Calculated properties

ZnSrBaAs2 (Cmc2_1) by HSE06+SOC => Seebeck coefficient S_a of the undoped material at 600 K -305 μV/K, Seebeck coefficient S_a of the undoped material at 900 K -275 μV/K, intrinsic Seebeck coefficient along the b axis at 900 K 100 μV/K, Seebeck tensor component S_cc at 600 K without doping -381 μV/K, Seebeck tensor component S_cc at 900 K without doping -184 μV/K
CuPt12Mn3 (P4/mmm) by HSE => density of states within about 0.4 eV of the Fermi energy 0.543 states/eV per atom, spin polarization P close to the Fermi level 0.65 %, largest local magnetic moment (spin contribution) 4.353 μB
TaAgO3 (C2/m) by GGA-PBEsol => frequency of the lowest Γ-point optical mode (negative values denote imaginary frequencies) 38.83 cm^-1, ε_∞ (isotropic average) 5.163, orientationally averaged refractive index in the long-wavelength limit 2.272
CoMn2 (I4/mmm) by r²SCAN => CIELAB lightness 78, a* (CIELAB colour) -2, colour coordinate b* -3, metric chroma C*_ab 4
In2Se (P-3m1) by r²SCAN+rVV10 => V_zz(In) -3.74 ×10²¹ V/m², η_Q(In) 0.00, magnitude of the In quadrupole coupling constant 69.8 MHz, highest-frequency In NQR line 11.6 MHz, V_zz(Se) 2.23 ×10²¹ V/m², η_Q(Se) 0.00
(11-20) VNaO3 surface (R3c) by r²SCAN+rVV10 => surface energy 0.92 J/m^2
HfPuF7 (P2_1) by r²SCAN => spacing between the uppermost valence band and the next one of like spin 0.00 eV
PbCaLi (P-6m2) by r²SCAN => unscreened plasma frequency 2.6 eV, Fermi-surface rms of the electron group velocity 0.46 ×10⁶ m/s, electronic density of states N(E_F) for both spin directions 0.32 per eV per atom, EPC constant λ 0.30, λ_tr 0.31, energy below which phonons contribute 50% of the transport coupling constant λ_tr 8.7 meV
RuMgLa4 (F-43m) by r²SCAN => reflectivity (450 nm) 58 %, reflectivity (550 nm) 61 %, reflectivity (633 nm) 64 %, reflectivity (650 nm) 64 %
NaAlNbP3O12 (R3c) by r²SCAN shifted to the HSE06 gap => absorption threshold for vertical transitions at α = 1 μm⁻¹ 4.54 eV, theoretical excess of the optical onset over the energy gap 0.22 eV, absorption threshold for vertical transitions at α = 10 μm⁻¹ 4.87 eV, absorption coefficient at 589 nm from direct transitions 0.00 per μm, ideal solar cell efficiency for a 0.5 μm thick absorber with direct absorption only 0.0 %
DyPaNi2B8 (Pmc21), (112) surface, no spin by r²SCAN => surface energy 2.19 J/m^2
Al4ZnO7 (C2/c), conduction electrons by HSE06+SOC => peak thermoelectric power factor per relaxation time at room temperature 2.7 ×10¹⁰ W/(m K² s), peak thermoelectric power factor per relaxation time at 600 K 7.4 ×10¹⁰ W/(m K² s), peak thermoelectric power factor per relaxation time at 900 K 14 ×10¹⁰ W/(m K² s)